Compound; Functional; Maximum on-site magnetic moment [Bohr magnetons]; Magnetisation μ0M [T]; Magnitude of the spin polarization at the Fermi level [%]
AuBe5-type UPt5; r2SCAN meta-GGA; 1.62; 0.14; 4